With r2SCAN+rVV10 with HSE06 band edges, we obtain for Fm-3m Ag(111) on C2/c Ba2ZnO3(010), fit 2 (remark: this method failed a lab check: a barrier's change between two metals on one substrate) an electron barrier of 3.18 eV and a hole barrier of 1.29 eV.
With r2SCAN+rVV10 with HSE06 band edges, we obtain for cubic CdF<sub>2</sub>(111) covered by δ-Ni<sub>2</sub>Si(001) (remark: this method failed a lab check: a barrier's change between two metals on one substrate) an electron barrier of 0.338 eV and a hole barrier of 4.89 eV.
Calculations on 1L-PtSe<sub>2</sub> supported on Ti(11-20) with r2SCAN+rVV10 with HSE06 band edges (remark: the sheet didn't stay whole; this method failed a lab check: a barrier's change between two contacts, against spectra) yield an electron barrier of 1.96 eV and a hole barrier of -0.216 eV.
Calculations on the CuSe<sub>2</sub>/AlGaN<sub>2</sub>(000-1) interface with r2SCAN with HSE06 band edges (remark: this method failed its lab check) yield an electron barrier of 3.30 eV and a hole barrier of 0.88 eV.